First-principles data

We ran r2SCAN on orthorhombic Zr3NiPt2Zn2Al [Amm2] and found that its hyperbolic window width is 0.00 eV and its mean imaginary part of the interband dielectric function from 800 to 2500 nm is 35. When Mg6Ir2Zn [P42/mnm] is calculated with r2SCAN, the real part of the dielectric function at 633 nm is -5.3 and the Im(ε) at 633 nm is 15. When a randomly mixed alloy of Y0.5La0.5VO4 [I41/amd] is calculated with HSE06, the Ec(k ≈ (0, 0, 0.19)) − E_VBM is 4.65 eV. We ran LDA on LiNiI4 [P2/m] and found that its net spin moment is 0.13 Bohr magnetons per atom. When hexagonal Hf4Al3 [P6/mmm] is calculated with r2SCAN, the highest phonon energy ħω_max is 53 meV. We ran r2SCAN on cubic Y2MgIn [Fm-3m] (remark: metallic, and in good metals electrons carry most of the heat) and found that its Pugh's ratio B/G is 1.73, its longitudinal acoustic velocity is 4.45 km/s, its transverse speed of sound is 2.54 km/s, its average sound speed v_avg is 2.83 km/s, its Debye characteristic temperature is 282 K and its amorphous limit of the lattice thermal conductivity is 0.60 W/m-K. We ran HSE06 on Nb_i in cation-ordered rock-salt Li3NbO4 and found that its (5+/4+) charge transition level above the VBM is 2.86 eV, its (5+/4+) charge transition level below the CBM is 2.78 eV, its (3+/2+) charge transition level above the VBM is 3.76 eV and its (3+/2+) charge transition level below the CBM is 1.88 eV. We ran r2SCAN on NiPtSn2 [P-3m1] and found that its per-atom electron population of the occupied Sn(5p) states is 2.6 and its band center ε_5p − EF of occupied Sn states is -3.60 eV. We ran r2SCAN+U on monoclinic CdGaWO5 [C2/c] and found that its hole mass 2° off the c-axis is 0.93 m_e, its effective mass of holes in the b direction is 2.6 m_e and its mh* (2° from a*) is 6.8 m_e. We ran r2SCAN on orthorhombic LaSn [Cmcm] and found that its elastic constant C11 is 100 GPa, its elastic constant C12 is 30.3 GPa, its elastic constant C13 is 56.4 GPa, its elastic constant C22 is 124 GPa, its elastic constant C23 is 19.3 GPa and its elastic constant C33 is 100 GPa. We ran r2SCAN+rVV10 shifted to the HSE06 gap on orthorhombic CsZr6CI14 [Cmce] and found that its n(0) is 2.88, its ε∞ is 8.29 and its index of refraction at 589 nm is 2.56. We ran r2SCAN on monoclinic Ba2Ga2Sn3 [C2/m] and found that its principal EFG component Vzz at the Ba site is 2.54 ×10²¹ V/m², its EFG asymmetry (Ba) is 0.86, its magnitude of the Ba quadrupole coupling constant is 14.5 MHz, its highest NQR transition frequency for Ba is 8.08 MHz, its principal EFG component Vzz at the Ga site is 6.26 ×10²¹ V/m² and its EFG asymmetry (Ga) is 0.10.